Simulation summary

## Pd<sub>7</sub>MnGe<sub>2</sub> [I4/mmm, No. 139]
DFT-PBEsol results
300 K current-weighted mean free path of conduction electrons: 16 nm
abs((j_↑ − j_↓)/(j_↑ + j_↓)): 0.0 %